Task: estimate the HSE result for the Ni interstitial in glassy YO (atomic ratio Y:O = 40:60) (mean over sites) (remark: this method missed its lab check; a learned potential made the glass).
Answer: ε_vert(+3→+2) − E_VBM 2.16 eV, vertical transition level (+3 → +2), depth below the conduction band minimum 3.01 eV, ε_vert(+2→+1) − E_VBM 4.23 eV, vertical transition level (+2 → +1), depth below the conduction band minimum 0.95 eV, ε_vert(+1→+2) − E_VBM 1.24 eV and vertical transition level (+1 → +2), depth below the conduction band minimum 3.94 eV

Task: estimate the HSE result for H on O's site in amorphous Si4O5N2 (mean over sites) (remark: this method missed its lab check in oxides; a learned potential made the glass; HSE06 spreads holes too much in silica).
Answer: ε_vert(0→+1) − E_VBM 0.57 eV, vertical transition level (0 → +1), depth below the conduction band minimum 4.88 eV, ε_vert(0→-1) − E_VBM 5.10 eV and vertical transition level (0 → -1), depth below the conduction band minimum 0.35 eV

Q: What does HSE give for the Mg interstitial in glassy SiO (atomic ratio Si:O = 33.3:66.7) (mean over sites) (remark: this method missed its lab check; a learned potential made the glass; HSE06 spreads holes too much in silica)?
A: The ε_vert(+2→+1) − E_VBM is 5.66 eV, the vertical transition level (+2 → +1), depth below the conduction band minimum is 1.84 eV, the ε_vert(+1→+2) − E_VBM is 2.28 eV, the vertical transition level (+1 → +2), depth below the conduction band minimum is 5.21 eV, the ε_vert(+1→0) − E_VBM is 6.37 eV and the vertical transition level (+1 → 0), depth below the conduction band minimum is 1.13 eV.

Task: estimate the HSE result for Ru substituting for Ti in glassy TiO (atomic ratio Ti:O = 33.3:66.7) (mean over sites) (remark: this method missed its lab check; a learned potential made the glass).
Answer: ε_vert(0→+1) − E_VBM 1.22 eV, vertical transition level (0 → +1), depth below the conduction band minimum 3.02 eV, ε_vert(0→-1) − E_VBM 3.52 eV, vertical transition level (0 → -1), depth below the conduction band minimum 0.72 eV, ε_vert(-1→0) − E_VBM 1.92 eV and vertical transition level (-1 → 0), depth below the conduction band minimum 2.33 eV

Q: What does HSE give for Gd on La's site in amorphous La2O3 (mean over sites) (remark: this method missed its lab check; a learned potential made the glass; only 1 of 6 sites gave a value)?
A: The ε_vert(0→+1) − E_VBM is -0.23 eV and the vertical transition level (0 → +1), depth below the conduction band minimum is 5.15 eV.

Q: What does HSE give for Mo substituting for Al in glassy AlO (atomic ratio Al:O = 40:60) (mean over sites) (remark: this method missed its lab check; a learned potential made the glass; only 2 of 6 sites gave a value)?
A: The ε_vert(0→-1) − E_VBM is 6.26 eV and the vertical transition level (0 → -1), depth below the conduction band minimum is -0.77 eV.

Q: What does HSE give for the C interstitial in glassy ZnSnO (atomic ratio Zn:Sn:O = 20:20:60) (mean over sites) (remark: this method missed its lab check; a learned potential made the glass)?
A: The ε_vert(-2→-1) − E_VBM is 1.64 eV and the vertical transition level (-2 → -1), depth below the conduction band minimum is 0.88 eV.

Q: What does HSE give for interstitial N in amorphous Si3N4 (mean over sites) (remark: this method missed its lab check in oxides; a learned potential made the glass; only 1 of 6 sites gave a value)?
A: The ε_vert(-1→0) − E_VBM is 1.21 eV, the vertical transition level (-1 → 0), depth below the conduction band minimum is 3.27 eV, the ε_vert(-2→-1) − E_VBM is 0.56 eV and the vertical transition level (-2 → -1), depth below the conduction band minimum is 3.87 eV.

Task: estimate the HSE result for Br substituting for N in glassy SiNO (atomic ratio Si:N:O = 40:40:20) (mean over sites) (remark: this method missed its lab check in oxides; a learned potential made the glass; only 1 of 6 sites gave a value).
Answer: ε_vert(+2→+1) − E_VBM 4.18 eV, vertical transition level (+2 → +1), depth below the conduction band minimum 0.44 eV, ε_vert(+1→+2) − E_VBM -0.93 eV, vertical transition level (+1 → +2), depth below the conduction band minimum 5.55 eV, ε_vert(+1→0) − E_VBM 2.74 eV and vertical transition level (+1 → 0), depth below the conduction band minimum 1.88 eV

Task: estimate the HSE result for the N interstitial in glassy TaO (atomic ratio Ta:O = 28.6:71.4) (mean over sites) (remark: this method missed its lab check; a learned potential made the glass).
Answer: ε_vert(-1→0) − E_VBM 1.16 eV, vertical transition level (-1 → 0), depth below the conduction band minimum 3.73 eV, ε_vert(-2→-1) − E_VBM 0.67 eV, vertical transition level (-2 → -1), depth below the conduction band minimum 4.22 eV, ε_vert(-2→-3) − E_VBM 4.05 eV and vertical transition level (-2 → -3), depth below the conduction band minimum 0.83 eV

Q: What does HSE give for the N interstitial in glassy LaSiO (atomic ratio La:Si:O = 18.2:18.2:63.6) (mean over sites) (remark: this method missed its lab check; a learned potential made the glass)?
A: The ε_vert(+1→0) − E_VBM is 4.58 eV, the vertical transition level (+1 → 0), depth below the conduction band minimum is 1.24 eV, the ε_vert(0→+1) − E_VBM is 0.41 eV, the vertical transition level (0 → +1), depth below the conduction band minimum is 5.43 eV, the ε_vert(0→-1) − E_VBM is 4.87 eV and the vertical transition level (0 → -1), depth below the conduction band minimum is 0.97 eV.

Task: estimate the HSE result for an O interstitial in glassy WO (atomic ratio W:O = 25:75) (mean over sites) (remark: this method missed its lab check; a learned potential made the glass; only 3 of 6 sites gave a value).
Answer: ε_vert(-2→-1) − E_VBM 0.28 eV and vertical transition level (-2 → -1), depth below the conduction band minimum 3.42 eV

Q: What does HSE give for Ag substituting for Si in glassy HfSiNO (atomic ratio Hf:Si:N:O = 18.2:18.2:18.2:45.5) (mean over sites) (remark: this method missed its lab check in oxides; a learned potential made the glass)?
A: The ε_vert(0→-1) − E_VBM is 2.75 eV, the vertical transition level (0 → -1), depth below the conduction band minimum is 1.59 eV, the ε_vert(-2→-1) − E_VBM is 0.73 eV, the vertical transition level (-2 → -1), depth below the conduction band minimum is 3.60 eV, the ε_vert(-2→-3) − E_VBM is 3.32 eV and the vertical transition level (-2 → -3), depth below the conduction band minimum is 1.07 eV.

Task: estimate the HSE result for Re substituting for In in glassy InGaZnO (atomic ratio In:Ga:Zn:O = 14.3:14.3:14.3:57.1) (mean over sites) (remark: this method missed its lab check; a learned potential made the glass; only 1 of 6 sites gave a value).
Answer: ε_vert(-1→0) − E_VBM 1.95 eV and vertical transition level (-1 → 0), depth below the conduction band minimum 0.75 eV

Q: What does HSE give for V on Hf's site in amorphous HfO2 (mean over sites) (remark: this method missed its lab check; a learned potential made the glass)?
A: The ε_vert(-1→0) − E_VBM is 1.49 eV, the vertical transition level (-1 → 0), depth below the conduction band minimum is 4.12 eV, the ε_vert(-2→-1) − E_VBM is 3.06 eV and the vertical transition level (-2 → -1), depth below the conduction band minimum is 2.56 eV.